DFT results

Q: What does HSE06 give for tetragonal ScTe (scandium monotelluride) [P4/nmm]?
A: The unit-cell volume is 101.9 Å³ and the number of atoms in the cell is 4.

Q: What does r²SCAN give for tetragonal La2TiRh4As3 [P-4m2]?
A: The unit-cell volume (10 atoms) is 185.2 Å³ and the volume per atom is 18.52 Å³.

Q: What does r²SCAN give for tetragonal Sr2TaWO6 [I4/m]?
A: The unit-cell volume (Z = 2) is 259.4 Å³.

Q: What does r²SCAN give for rhombohedral Y3Te2 [R-3m]?
A: The unit-cell volume (hexagonal axes, Z = 3) is 467.2 Å³.